DFT results

C6H20I4N2O2Pb (P21/c) by r²SCAN+rVV10 -> volume of the unit cell 877.8 Å³, number of formula units Z 2, volume per atom 12.54 Å³
Fe3Ni3Ga2 (Fmmm) by HSEsol (remark: doubtful: it relaxed to a cell whose proportions differ from the given one's by over 8%) -> cell volume V 379.5 Å³, number of formula units Z 4
MgSnS2 (P-6m2, hexagonal) by rev-vdW-DF2 -> volume of the unit cell 234.2 Å³, number of atoms in the cell 8, volume per atom 29.28 Å³
Ti2Nb (I4/mmm) by PET-MAD-S 1.6 (machine-learned potential) -> conventional cell volume (Z = 2) 105.0 Å³, volume per atom 17.50 Å³
ScOBr (P4/nmm) by PBEsol -> cell volume V 109.8 Å³, number of formula units Z 2
Pd4CuIn (P3m1) by SevenNet-0 (machine-learned potential) -> unit cell volume 95.31 Å³, number of atoms in the cell 6, volume per atom 15.88 Å³
Sr4P (Fdd2, orthorhombic) by r²SCAN+rVV10 -> cell volume V (Z = 8) 1807 Å³
W4S4Se3Te (Pm, monoclinic) by r²SCAN+rVV10 -> unit-cell volume 241.6 Å³, number of formula units Z 1, volume per atom 20.14 Å³
AgGaSeTe (P3m1, trigonal) by PBEsol -> unit cell volume (4 atoms) 87.66 Å³, volume per atom 21.91 Å³
CsSnBr3 (P4/mbm, tetragonal) by HSE06 -> cell volume V 397.7 Å³, number of formula units Z 2
MgSc2ZrN4 (I-42m, tetragonal) by r2SCAN -> unit cell volume 230.2 Å³, number of formula units Z 2
Ti8CN3 (C222, orthorhombic) by MACE-MPA-0 (machine-learned potential) -> unit-cell volume (Z = 2) 311.1 Å³, volume per atom 12.96 Å³
Ru2AsS (Pmm2) by LDA -> cell volume V (Z = 1) 58.51 Å³
skutterudite NiP3 by r2SCAN -> unit cell volume 473.9 Å³, number of atoms in the cell 32
TaMoCN (Pmn2_1, orthorhombic) by PBEsol -> volume of the conventional unit cell (Z = 2) 82.07 Å³, volume per atom 10.26 Å³
BaCa3Ni (Pmn2_1, orthorhombic) by r²SCAN+rVV10 -> unit-cell volume (Z = 2) 380.3 Å³, volume per atom 38.03 Å³
NiSbO4 (I4_1md, tetragonal) by r2SCAN -> unit-cell volume 253.0 Å³, number of atoms in the cell 24
In4AlP4Sb (R3m, rhombohedral) by r2SCAN -> unit cell volume (hexagonal axes) 790.7 Å³, number of atoms in the cell 30
HgZnSeTe (Pmm2, orthorhombic) by PBE+D3(BJ) -> volume of the conventional unit cell (4 atoms) 101.6 Å³, volume per atom 25.41 Å³
MgZnSe2 (P-4m2, tetragonal) by PBE -> cell volume V 100.9 Å³, number of formula units Z 1
cubic Cs2NaFeCl6 by r²SCAN+rVV10 -> unit cell volume (40 atoms) 1078 Å³, volume per atom 26.96 Å³
K2TaBiO6 (Fm-3m, cubic) by LDA -> volume of the unit cell (40 atoms) 534.0 Å³
Hf4CN (Imma, orthorhombic) by r2SCAN -> cell volume (Z = 4) 379.4 Å³
SrAlBr6 (Fm-3m) by LDA -> unit-cell volume 1236 Å³, number of atoms in the cell 32
YRh3Ga2 (P6/mmm, hexagonal) by HSE06 -> unit cell volume 100.8 Å³, number of atoms in the cell 6
VZrInAl (P4mm) by PET-OMAD-S (machine-learned potential) -> cell volume 70.22 Å³, number of formula units Z 1
Tb2Fe12As7 (P-6, hexagonal) by r2SCAN -> unit cell volume 312.5 Å³, number of atoms in the cell 21, volume per atom 14.88 Å³
SrPb2GeTe4 (P2/m, monoclinic) by r²SCAN+rVV10 -> unit-cell volume 265.0 Å³, number of atoms in the cell 8, volume per atom 33.12 Å³
Zr4GaSnC2 (P-6m2, hexagonal) by PET-OMAD-S (machine-learned potential) -> volume of the conventional unit cell (Z = 1) 136.5 Å³
rhombohedral BiAlO3 by PBEsol -> conventional cell volume (hexagonal axes, 30 atoms) 330.3 Å³, volume per atom 11.01 Å³
ScB3N4 (P-43m, cubic) by r2SCAN -> unit cell volume 62.65 Å³, number of atoms in the cell 8
SrHfAu2 (P4/mmm) by SevenNet-l3i5 (machine-learned potential) -> unit-cell volume 92.73 Å³, number of atoms in the cell 4